Computed values

According to r2SCAN, tetragonal ZnRhZr4 (P4/mmm, no. 123) has a permittivity at 633 nm (ε1) of 2.2 and a permittivity at 633 nm (ε2) of 31. At the r2SCAN level, tetragonal AuPtNbTa (P4mm, no. 99) shows a permittivity at 633 nm (ε1) of 9.1 and a permittivity at 633 nm (ε2) of 24. According to r2SCAN, tetragonal Al5NiY (P4/mmm, no. 123) has a permittivity at 633 nm (ε1) of 6.6 and a permittivity at 633 nm (ε2) of 25. At the r2SCAN level, V2RhC (R3m) shows a permittivity at 633 nm (ε1) of -9.9 and a permittivity at 633 nm (ε2) of 32.